First-principles data

According to r²SCAN, the (210) luzonite-type In0.25Ga0.75P surface [P-43m, cubic] (a half-occupied layer of Ga termination above P) has an empty surface states below conduction bottom of 0.31 eV and a tensile surface stress averaged over directions of 1.5 N/m. At the r²SCAN+U level, the (110) tetragonal CuMnSbO6 surface [P4_2nm, tetragonal] (3 O termination above Cu2Mn2Sb2O6) shows an empty surface states below conduction bottom of 0.47 eV and a tensile surface stress averaged over directions of 2.2 N/m. At the r²SCAN+U level, the (021) surface of CoPdPt2O6 [Cmmm] (ending in 2 O over O) shows an empty surface states below conduction bottom of 0.47 eV and a tensile surface stress averaged over directions of 2.2 N/m.